C10H22N4O10 (C2) by r2SCAN+rVV10 shifted to the HSE06 gap -> refractive index extrapolated to infinite wavelength 1.65, optical permittivity ε_opt 2.72, refractive index at a wavelength of 589 nm 1.68, long-wavelength Δn 0.176, birefringence value (Δn) at λ = 589 nm 0.200, Abbe coefficient 28
Pb2O3 (P21/c), interstitial H, in equilibrium with the phases into which the crystal would decompose by r2SCAN with HSE06 band edges (remark: further charges may be stable) -> defect formation energy at the valence band maximum (q = +1) -0.55 eV, defect formation energy at the valence band maximum (q = -1) 2.66 eV
MoSi₂(001) [I4/mmm]/MgGeP₂(110) [I4̄2d] interface by r2SCAN+rVV10 (remark: this method failed a lab check: work of separation) -> work of separation 1.60 J m⁻²
HgMo3S6 (P6322), temperature: 900, bands: hse06, carriers: holes, doping: 19 by perturbation theory (r2SCAN) -> high-frequency dielectric constant ε_∞ used in the AMSET calculation 9.2
Fe₃TiO₆ (Cm, #8) by r2SCAN+U -> μ₀M (noncollinearity allowed) 0.05 T, resultant moment per magnetic site with spin orientations relaxed 0.16 μB
MnSnF6 (P-1) by GGA-PBEsol -> E_form -2.43 eV atom⁻¹
MoSi2 (Pnma), (100) surface, ending in Si over Si and 2 Mo by r²SCAN -> vertical relaxation of surface silicon (negative towards the centre of the slab) -0.15 Å
YScSe₃ (C2/m, #12), Mg-for-Y substitution, at the allowed chemical potentials that minimize its formation energy by r2SCAN+rVV10 with HSE06 band edges (remark: further charges may be stable) -> formation energy with the Fermi level at midgap 0.35 eV
Ba₂AuCuAs₂ (P6̄m2, #187) by vdW-DF-C09 -> calculated energy band gap 0.00 eV
BiFeO₄ (I4₁md, #109) by r2SCAN+U -> Bi 6s PDOS per atom integrated over occupied states 1.0, occupied Bi 6s band centre relative to the VBM -9.19 eV, Bi 6p PDOS per atom integrated over occupied states 1.1, occupied Bi 6p band centre relative to the VBM -4.36 eV, Fe 3d PDOS per atom integrated over occupied states 5.6, occupied Fe 3d band centre relative to the VBM -5.61 eV
potassium hexachloroniobate(IV) (K₂NbCl₆) (P4/mnc, #128) by HSE -> calculated E_g (direct) 1.40 eV
wurtzite silicon carbide, n-type carriers by HSE06 + spin-orbit coupling -> (PF/τ)_max (900 K, abs(S) ≥ 100 μV/K) 28 ×10¹⁰ W/(m K² s)
Sc₅Co₄Sn (P4/mmm, #123) by r²SCAN -> Sn 5p PDOS per atom integrated over occupied states 3.1, Sn 5p-band center vs. E_F (occupied states) -3.26 eV
CoCm₂(SO₄)₂(TeO₃)₂ (P1̄, #2) by HSE -> calculated energy band gap 4.67 eV
ordered Sc₀.₅In₀.₅N (R3̄m, #166), at 6 GPa by mTASK -> calculated energy band gap 2.94 eV
WZn₂Ag (P4/mmm, #123) by HSE -> lowest Γ-point phonon frequency excluding acoustic modes (imaginary reported as negative) 71.09 cm⁻¹